Ti4InGeN2 (P-6m2)
functional: SOGGA11
unit cell volume: 112.6 Å³
number of formula units Z: 1

BaSrIrO4 (Cmcm)
functional: SevenNet-l3i5 (machine-learned potential)
unit cell volume: 423.7 Å³
number of atoms in the cell: 28
volume per atom: 15.13 Å³

Fr2RbSb (F-43m)
functional: r2SCAN+rVV10
unit cell volume (16 atoms): 758.1 Å³

ordered Hf0.5Zr0.5N (P4/mmm)
functional: PET-OMat-S (machine-learned potential)
unit cell volume: 47.55 Å³
number of atoms in the cell: 4

β-quartz-type beryllium fluoride
functional: DFT-r2SCAN
unit cell volume: 112.0 Å³
number of formula units Z: 3

Nb5C4N (R-3m)
functional: PET-OMat-S (machine-learned potential)
unit cell volume (hexagonal axes): 341.6 Å³
number of atoms in the cell: 30

YGe2 (Fddd)
functional: DFT-r2SCAN
unit cell volume (Z = 8): 520.4 Å³
volume per atom: 21.68 Å³

Ag2ZnFeO4 (P2/m)
functional: DFT-r2SCAN
unit cell volume (Z = 1): 97.28 Å³

EuHg7P16 (P-6m2)
functional: r2SCAN+rVV10
unit cell volume (Z = 1): 516.7 Å³

GaBSb2 (R3m)
functional: MACE-MPA-0 (machine-learned potential)
unit cell volume (hexagonal axes, 12 atoms): 284.7 Å³

hexagonal Sc3In (P6_3/mmc)
functional: DFT-HSE06
unit cell volume (8 atoms): 187.6 Å³

SnSTe (P63mc)
functional: DFT (LDA)
remark: doubtful: it relaxed to a cell whose proportions differ from the given one's by over 8%
unit cell volume (Z = 2): 150.0 Å³

zircon lutetium orthovanadate
functional: DFT-PBE
unit cell volume: 314.6 Å³
number of atoms in the cell: 24

RuVNi2Si8 (P4/mmm)
functional: PET-OMat-S (machine-learned potential)
unit cell volume: 169.9 Å³
number of formula units Z: 1

HfZrSiGeO8 (I-4m2)
functional: SCAN
unit cell volume: 269.7 Å³
number of formula units Z: 2

rock salt silicon carbide
functional: DFT-r2SCAN
unit cell volume (Z = 4): 65.42 Å³
volume per atom: 8.178 Å³

ordered Sn0.25Si0.75O2 (Pmmm)
functional: SevenNet-l3i5 (machine-learned potential)
unit cell volume: 110.2 Å³
number of atoms in the cell: 12
volume per atom: 9.183 Å³

InAlSb2 (R3m)
functional: PET-MAD-S 1.6 (machine-learned potential)
unit cell volume (hexagonal axes, 12 atoms): 385.8 Å³

Ga5AlN6 (Cm)
functional: PET-OMat-S (machine-learned potential)
unit cell volume: 277.5 Å³
number of atoms in the cell: 24

K2AgP (Cmcm)
functional: r2SCAN+rVV10
unit cell volume (Z = 4): 438.6 Å³

Ca2CdTeO6 (R3)
functional: DFT-r2SCAN
unit cell volume (hexagonal axes): 396.0 Å³
number of formula units Z: 3

Mg2CdSnCl8 (P2/m)
functional: r2SCAN+rVV10
unit cell volume (12 atoms): 289.8 Å³
volume per atom: 24.15 Å³

C49-titanium disilicide
functional: DFT-PBE
unit cell volume (12 atoms): 172.0 Å³

Sr2GaTaO6 (strontium gallium tantalate) (P4/mbm)
functional: DFT-PBEsol
unit cell volume: 244.2 Å³
number of formula units Z: 2

Ge2Ga2S5 (P-3m1)
functional: DFT (LDA)
unit cell volume: 163.9 Å³
number of atoms in the cell: 9

BaRh3Ga2 (P6/mmm)
functional: DFT-r2SCAN
unit cell volume (Z = 1): 109.8 Å³
volume per atom: 18.30 Å³

AlIn2GaN4 (I-4)
functional: DFT-PBEsol
unit cell volume (16 atoms): 207.8 Å³

alpha-quartz silicon dioxide
functional: non-SCC DFTB (tight binding)
unit cell volume (Z = 3): 110.7 Å³
volume per atom: 12.30 Å³

B20 PtAl (P2_13)
functional: PET-OMAD-S (machine-learned potential)
unit cell volume (Z = 4): 115.2 Å³

V2WMo2 (R-3m)
functional: r2SCAN+rVV10
unit cell volume (hexagonal axes): 218.3 Å³
number of formula units Z: 3
volume per atom: 14.56 Å³

Cs2UO4 (cesium monouranate) (I4/mmm)
functional: DFT-r2SCAN
unit cell volume (Z = 2): 290.3 Å³
volume per atom: 20.73 Å³

LaLuS3 (Pnma)
functional: r2SCAN+D3(BJ)-ATM
unit cell volume (Z = 4): 481.3 Å³